First-principles data

With r2SCAN+rVV10, we obtain for Ba4PN in P2/m a cohesive energy (E$_{coh}$) of 3.64 eV atom⁻¹ and a volumetric mass density of 3.91 g/cm³. With r2SCAN+rVV10, we obtain for La$_{4}$GeP$_{2}$ in Cmcm, no. 63 a cohesive energy (E$_{coh}$) of 5.35 eV atom⁻¹ and a volumetric mass density of 5.47 g/cm³.